We ran r2SCAN on rock-salt SrO [#225] and found that its bulk over shear modulus is 1.56, its longitudinal sound speed is 5.89 km/s, its transverse sound speed is 3.46 km/s, its mean sound speed is 3.83 km/s, its Debye temperature is 442 K and its minimum lattice thermal conductivity is 1.1 W/(m K). When it is measured, the longitudinal speed of sound is 5.817 km/s (rock salt, single crystal, 298 K, Hill average from single-crystal constants, ultrasonic pulse), the transverse speed of sound is 3.435 km/s (rock salt, single crystal, 298 K, Hill average from single-crystal constants, ultrasonic pulse) and the Debye temperature is 438.5 K (rock salt, 296 K, from elastic constants, Hill average of single-crystal elastic constants, ultrasonic pulse).
When ScCdNi4 [#216] (keeping the ScMnNi4 lattice) is calculated with HSE03, the density of states within about 0.2 eV of the Fermi level is 0.443 states/eV per atom.
We ran r2SCAN on K2Se2O7 [#15] and found that its elastic constant (C44) is 10.6 GPa, its elastic constant (C55) is 13.4 GPa, its elastic constant (C66) is 9.7 GPa, its elastic constant (C15) is -3.8 GPa, its elastic constant (C25) is -4.9 GPa and its elastic constant (C35) is 1.8 GPa.
We ran r2SCAN on SrCu2Ga5 [#71] and found that its permittivity at 633 nm (ε1) is -11 and its permittivity at 633 nm (ε2) is 35.
We ran r²SCAN+rVV10 on a palladium monosilicide (011)/rhodium(III) oxide (010) junction (remark: this method failed a lab check: work of separation) and found that its work of separation is 3.21 J/m².
We ran r2SCAN on Mg2SeS [P3m1] and found that its bulk modulus is 54 GPa.
We ran r²SCAN+U on Na2VF6 [#12] and found that its magnetic moment is 0.11 μB/atom.
When a (110)-oriented ZrPdNiSn surface [#216] (6.8 Å slab) is calculated with HSE06 (remark: doubtful: it includes the strain energy of another functional's geometry), the surface energy is 1.55 J/m2.
When Ti3TaC4 [Cmmm] is calculated with r2SCAN, the shear modulus is 216 GPa, the Young's modulus is 516 GPa, the Poisson ratio is 0.20, the density is 7.44 g/cm³, the hydrostatic bulk modulus is 282 GPa and the universal anisotropy index is 0.00.
When a K atom occupying a C lattice site in 4H-SiC (2b position, fractional coordinates 1/3, 2/3, 0.44) is calculated with HSE06 (remark: further charges may be stable), the transition level above valence band (+2/+1) is 1.55 eV, the transition level below conduction band (+2/+1) is 1.59 eV, the transition level above valence band (+1/0) is 2.21 eV, the transition level below conduction band (+1/0) is 0.93 eV, the transition level above valence band (0/-1) is 2.50 eV and the transition level below conduction band (0/-1) is 0.64 eV.
When SrCo2Al9 [#191] is calculated with PET-OMat-S (machine-learned potential), the volume is 17.7 Å³/atom.
We ran SevenNet-0 (machine-learned potential) on Mg3ZnO [Pm-3m] and found that its lowest optical phonon at the zone centre (negative if imaginary) is 79.40 cm⁻¹.
We ran r2SCAN on La(CN2)F [#63] (for T = 300 K) and found that its frequency below which heat is carried (50%) is 66 cm-1 and its frequency below which heat is carried (90%) is 224 cm-1.
We ran r²SCAN+rVV10 on K2TiSe3 [#15] and found that its quadrupole coupling size (Ti) is 6.36 MHz and its highest NQR line (Ti) is 1.28 MHz.
When La2ZrFe9 [#166] is calculated with r2SCAN, the site moments (La) is -0.38 μB and the site moments (Zr) is -0.75 μB.
When BaCuSO [Pmmm] (-1.5% uniaxial strain along [001]) is calculated with AM05, the density of states within about 0.2 eV of the Fermi level is 0.413 states/eV per atom and the mean Fermi velocity is 4.370 10⁵ m/s.
When RbCaTiF6 [#74] is calculated with r²SCAN+U, the distance to the next valence band of its spin is 0.00 eV.
When Cd2Hg2STe3 [Pmm2] is calculated with PBEsol, the lowest optical phonon at the zone centre (negative if imaginary) is 21.42 cm⁻¹, the mean lattice thermal conductivity at 300 K is 1.035 W/(m K) and the mean lattice thermal conductivity at 300 K with a single isotope of each element is 1.039 W/(m K).
We ran anisotropic Eliashberg theory in r²SCAN on LiSc4O5 [#87] and found that its superconducting temperature by anisotropic Eliashberg theory in r2SCAN is 2.2 K.
When K3NaV2O7 [#12] is calculated with r2SCAN, the mean Bader charge (K) is 0.86 e, the mean Bader charge (Na) is 0.89 e, the mean Bader charge (V) is 2.21 e and the mean Bader charge (O) is -1.13 e.
When the (112) surface of La2In3Bi3 [Pmmm] is calculated with RPBE, the adsorption energy of whole N2 in RPBE is -0.14 eV.
When Y4IrTe2Se [#10] is calculated with r²SCAN+rVV10 (remark: metallic, and in good metals electrons carry most of the heat), the bulk over shear modulus is 1.86, the longitudinal sound speed is 4.14 km/s, the transverse sound speed is 2.31 km/s, the mean sound speed is 2.58 km/s, the Debye temperature is 256 K and the minimum lattice thermal conductivity is 0.54 W/(m K).
When CrMoSiO6 [#102] is calculated with r²SCAN+U, the electrons per atom (filled shells, O 2p) is 5.0 and the band centre from the valence band top (filled shells, O 2p) is -3.92 eV.
We ran HISS on AgCaSbO4 [#82] (remark: doubtful: it relaxed to a cell whose proportions differ from the given one's by over 8%) and found that its calculated smallest direct gap is 3.915 eV and its hole mass (harmonic mean over directions) is 6.277 m_e.
We ran r²SCAN shifted to the HSE06 gap on CuGa5S8 [C2] and found that its calculated onset above band gap is 0.70 eV, its onset of direct absorption at 10 per μm is 3.58 eV, its direct absorption at 589 nm is 0.10 per μm and its efficiency of an ideal solar cell 0.5 μm thick by direct absorption is 11.0 %.
When ZrTiMn2 [#123] is calculated with r²SCAN + spin-orbit coupling, the magnetic anisotropy constant is 0.55 MJ/m³, the magnetic anisotropy energy is 0.12 meV per magnetic atom, the magnetic anisotropy field is 2.0 T, the magnetic hardness parameter is 1.22, the bound on the energy product is 93 kJ/m³ and the spin magnetisation is 0.68 T.
When C6H11Cl3O2 [P21] is calculated with r²SCAN+rVV10, the energy above hull is 160 meV/atom, the cohesive energy is 4.10 eV/atom and the density is 1.67 g/cm³.
We ran r²SCAN+rVV10 on a lithium selenide (111)/nickel bromide (0001) junction and found that its work of separation is 0.231 J/m², its shortest distance across is 2.92 Å and its interface dipole is -0.345 eV.
When NaCdGeAs2 [#2] is calculated with r2SCAN, the electronic permittivity by r2SCAN is 10.11.
When DyCoSi [#62] is calculated with r2SCAN, the interband ε2 (3 eV) is 14 and the interband ε2 (5 eV) is 9.7.
We ran r2SCAN on CoNiGa3 [#74] and found that its resistivity times mean free path along worst axis is 38.2 ×10⁻¹⁶ Ω m².
We ran r2SCAN on Na2ThPuN4 [#10] and found that its sizes of spin moments (with spin-orbit coupling, Pu) is 2.12 μB and its sizes of spin moments (with spin-orbit coupling, N) is 0.13 μB.